Computed values

MgCrP2O7 (P21/c) by r²SCAN+U => hole mass (along [101]) 7.6 m_e, hole mass (along b) 35 m_e
Cu2(SO4)3 (C2/c) by r2SCAN => hole mass (along b) 23 m_e, hole mass (at 2° from c) 42 m_e
Cs3RuO3 (Cmcm) by r²SCAN+rVV10 => hole mass (along b) 20 m_e, hole mass (along c) 23 m_e
Na2ZnPo2 (Ibam) by r²SCAN+rVV10 => hole mass (along b) 0.77 m_e, hole mass (along a) 0.90 m_e, hole mass (along c) 0.91 m_e
Ca2GeB2O7 (P-421m) by r2SCAN => hole mass (in the ab plane) 8.4 m_e, hole mass (along c) 7.6 m_e
graţianite (Bi₂MnS₄) by r2SCAN => hole mass (at 18° from a) 0.62 m_e, hole mass (along b) 0.92 m_e, hole mass (at 18° from the normal to the ab plane) 1.1 m_e
tetragonal CsPb₂Cl₅ by r²SCAN+rVV10 => hole mass (in the ab plane) 2.3 m_e, hole mass (along c) 7.3 m_e
Br5 Na1 Tl4 (Immm) by r²SCAN+rVV10 => hole mass (along b) 0.55 m_e, hole mass (along a) 0.72 m_e, hole mass (along c) 1.0 m_e